Simulation summary

1. monoclinic Al2Na2TeS3 [C2]: r²SCAN unit cell volume 399.2 Å³, number of formula units Z 2
2. orthorhombic AlPd2Ca6 [Immm]: r²SCAN unit cell volume (Z = 4) 1047 Å³